Simulation summary

CrCl2 in Immm / r2SCAN+U+rVV10 / cell volume (Z = 2) 145.9 Å³
cubic perovskite SrTaO$_3$ in Pm-3m / r²SCAN / cell volume 65.84 Å³ / number of formula units Z 1